r2SCAN+rVV10 gives Si₅₄N₂₅H₂₁ glass (mass density 2.555 g cm⁻³) (remark: a learned potential made the glass) an ε∞ of 9.89 and a static dielectric constant of 13.4.
r2SCAN+rVV10 gives amorphous Sn71Hf29 oxide (remark: a learned potential made the glass) an ε∞ of 4.24 and a static dielectric constant of 16.3.
r2SCAN+rVV10 predicts that amorphous In13Se87 (remark: a learned potential made the glass) has an ε∞ of 8.57 and a static dielectric constant of 14.1.
r2SCAN+rVV10 gives (Bi₂O₃)₀.₆₆(Nb₂O₅)₀.₃₄ glass (remark: a learned potential made the glass) an ε∞ of 5.00 and a static dielectric constant of 31.7.
r2SCAN+rVV10 gives amorphous Hf51La29Sc20 oxynitride with 50% N (remark: a learned potential made the glass) an ε∞ of 5.82 and a static dielectric constant of 26.5.
r2SCAN+rVV10 predicts that (HfO₂)₀.₆₄₇(Al₂O₃)₀.₁₁₆(ZrO₂)₀.₁₉₇(Nb₂O₅)₀.₀₄ glass (remark: a learned potential made the glass) has an ε∞ of 4.20 and a static dielectric constant of 18.1.
r2SCAN+rVV10 predicts that B₄₆H₂₇N₂₇ glass (mass density 2.744 g cm⁻³) (remark: a learned potential made the glass; the glass is under strong stress) has an ε∞ of 6.26 and a static dielectric constant of 9.55.
r2SCAN+rVV10 gives HfO₂–Ta₂O₅–SiO₂ glass (89 mol% HfO₂, 4.7 mol% Ta₂O₅, 6.3 mol% SiO₂) (remark: a learned potential made the glass) an ε∞ of 4.34 and a static dielectric constant of 20.4.